Computed values

When the TeO2/WSe2 vdW heterojunction is calculated with HSE06 with r2SCAN's spin-orbit shift, the calculated bandgap of the bottom layer is 1.720 eV and the calculated bandgap of the top layer is 3.665 eV.
We ran HSE06 with r2SCAN's spin-orbit shift on the InOBr/CdPSe3 vdW heterojunction and found that its calculated bandgap of the bottom layer is 2.37 eV and its calculated bandgap of the top layer is 3.65 eV.
When LaOI on ZrSSe is calculated with HSE06 with r2SCAN's spin-orbit shift, the calculated bandgap of the bottom layer is 1.38 eV and the calculated bandgap of the top layer is 4.50 eV.
When the HfS2/MoSSe vdW heterojunction is calculated with HSE06 with r2SCAN's spin-orbit shift, the calculated bandgap of the bottom layer is 1.94 eV and the calculated bandgap of the top layer is 2.01 eV.